DFT results

* ZnPbTe2 (R3m), +2% isotropic strain within the (0001) plane: rVV10 mean electron mass 0.44 electron masses
* HfMnN2 (P3m1): r²SCAN+U, by a search for non-collinear orders net moment with spins free to turn 0.00 μB per formula unit
* VCr3Na3O8 (C2): r²SCAN+U Curie Weiss temperature -114 K
* hexagonal NbN(10-10)/columbite MgNb2O6(100), coincidence cell 2: r²SCAN+rVV10 (remark: this method failed a lab check: work of separation) work of separation 0.844 J/m²